Within r2SCAN, Ga3 Tb5 in I4/mcm is found to have a unit cell volume (32 atoms) of 826.6 Å³.
Al2 As5 In4 P1 in P3m1 was studied in PBEsol, where its conventional cell volume (12 atoms) equals 310.0 Å³ and its volume per atom equals 25.83 Å³.
Within PBEsol, Pt5 S2 Se2 in Pc is found to have a volume of the unit cell of 313.4 Å³ and a number of atoms in the cell of 18.
Within vdW-DF3-opt2, H2 O1 Zr1 in P63/mmc is found to have a unit cell volume of 70.48 Å³ and a number of formula units Z of 2.
Br1 I2 Pa1 in Imm2 was studied in r²SCAN+rVV10, where its cell volume (8 atoms) equals 300.1 Å³.
ordered Cd0.125Hg0.5Zn0.375S in P3m1 was studied in Stillinger-Weber (force field), where its unit cell volume (16 atoms) equals 367.1 Å³.
Bi1 Cu1 Te2 in R3m was studied in PET-OMat-S (machine-learned potential), where its unit cell volume (hexagonal axes) equals 400.6 Å³ and its number of formula units Z equals 3.
LiSb in P4/mmm was studied in r²SCAN+rVV10, where its unit-cell volume equals 42.64 Å³ and its number of atoms in the cell equals 2.
Within r2SCAN, Hg1 O6 Sn1 Te1 in P-31c is found to have a volume of the conventional unit cell (Z = 2) of 239.9 Å³.
ordered BiOI0.5Cl0.5 in Pmn21 was studied in r²SCAN+D3(BJ), where its unit cell volume equals 273.9 Å³ and its number of atoms in the cell equals 12.
Within r2SCAN, Y32RhBi15Sb16 in Pm-3m is found to have a unit cell volume of 1951 Å³ and a number of formula units Z of 1.
Ba1 Ca1 O6 Zr2 in I-42m was studied in MACE-MPA-0 (machine-learned potential), where its conventional cell volume equals 289.4 Å³ and its number of formula units Z equals 2.
Within SevenNet-0 (machine-learned potential), LiInSSe in I212121 is found to have a unit cell volume (Z = 4) of 403.7 Å³.
Within r2SCAN, Ca2 Co1 Ga1 O5 in C2 is found to have a unit cell volume of 425.5 Å³ and a number of atoms in the cell of 36.
Within rev-vdW-DF2, AgNO3 in R3c is found to have a unit-cell volume (hexagonal axes) of 382.8 Å³ and a number of formula units Z of 6.
Within PBEsol, Cd1 Cs2 F6 Zn1 in Fm-3m is found to have a conventional cell volume of 645.9 Å³ and a number of formula units Z of 4.
arsenic (As) in P2/m was studied in PBEsol, where its unit-cell volume equals 336.6 Å³ and its number of atoms in the cell equals 16.
C6H8FeN4O3 in P-1 was studied in r²SCAN+rVV10, where its unit-cell volume (44 atoms) equals 436.5 Å³.
Within r2SCAN, Li6 N4 Os1 in P42/nmc is found to have a unit cell volume (Z = 2) of 214.5 Å³.
Within r²SCAN+D3(BJ), Al3 N2 P1 in Amm2 is found to have a cell volume V of 434.9 Å³ and a number of formula units Z of 4.
Within PET-OMAD-S (machine-learned potential), Cd1 Te5 Zn4 in R3m is found to have a unit-cell volume (hexagonal axes) of 876.2 Å³, a number of formula units Z of 3 and a volume per atom of 29.21 Å³.
Within LDA, Bi1 Ge1 S4 Sb1 in R3m is found to have a unit cell volume (hexagonal axes) of 466.0 Å³ and a number of atoms in the cell of 21.
Bi1 Pd1 Te1 in P213 was studied in r²SCAN+rVV10, where its volume of the conventional unit cell (12 atoms) equals 300.0 Å³.
Within r2SCAN, LaLuF6 in C2 is found to have a volume of the conventional unit cell (Z = 6) of 592.8 Å³.